CuZn2AlS4 (space group #121) | r2SCAN (remark: signs depend on the cell's orientation) | piezoelectric stress coefficient e14 -0.16 C/m² | piezoelectric stress coefficient e36 -0.13 C/m²
Hf4GaO8 (space group #216), (001) plane strained biaxially by -1% | r2SCAN | mass per unit volume 7.819 g/cm^3 | mean nearest-neighbour (NN) spacing 2.132 Å | minimum distance from O to its nearest neighbors 2.107 Å | maximum distance from O to its first-shell neighbors 2.332 Å | (001) out-of-plane strain 1.328 %
ScZr3C3 (space group #10) | r²SCAN+rVV10 | calculated band gap 0.00 eV
ilmenite TiSnO3, holes | r²SCAN+SOC | S at carrier concentration 1e+18 cm⁻³ and T = 300 K 392 μV/K | S at carrier concentration 1e+19 cm⁻³ and T = 300 K 203 μV/K | S at carrier concentration 1e+20 cm⁻³ and T = 300 K 64 μV/K
SrGeI4 (space group #12) | HSE06 | calculated minimum direct band gap 3.22 eV | calculated Eg (with SOC) 2.84 eV | calculated minimum vertical band gap in the presence of SOC 3.06 eV
Te2O5 (space group C2/c) | HSE06 | calculated minimum direct band gap 3.56 eV | mass per unit volume 5.90 g/cm^3 | energy above the lowest-energy combination of other phases 80 meV per atom; vs experiment: Te2O5 (P21): density = 5.69 g/cm³
NH4H2PO3 (space group #14) | r²SCAN+rVV10 shifted to the HSE06 gap | refractive index nb at 589 nm 1.55 | refractive index at 589 nm for light polarized at 58° to a 1.55 | n (λ = 589 nm, E at 27° to c) 1.59
ZrNb2Co (space group #11) | r2SCAN | Zr 4d contribution to N(EF) in states per eV per Zr atom 0.87 | Nb 4d contribution to N(EF) in states per eV per Nb atom 0.87 | Co 3d contribution to N(EF) in states per eV per Co atom 0.81
NiAg3In2 (space group Pm), on the lattice of AuAg3In2 | SOGGA11 | D(E) averaged from about 0.2 eV below to about 0.2 eV above EF 0.426 states/eV per atom
C16 Zr2Rh | r2SCAN | electric field gradient (EFG) Vzz at zirconium nuclei 8.70 ×10²¹ V/m² | (Vxx − Vyy)/Vzz at the Zr site 0.82 | abs(CQ) for Zr 37.0 MHz | highest Zr NQR frequency 10.1 MHz | electric field gradient (EFG) Vzz at rhodium nuclei -8.75 ×10²¹ V/m² | (Vxx − Vyy)/Vzz at the Rh site 0.00
KPuCl5 (space group #15) | r²SCAN+rVV10 | valence-band hole effective mass at an angle of 3° to the reciprocal axis c* 3.5 m0 | hole effective mass along the b axis 4.4 m0 | hole mass 3° off the a-axis 7.5 m0
CuSbSn (space group F-43m) | r2SCAN | bulk modulus B 68 GPa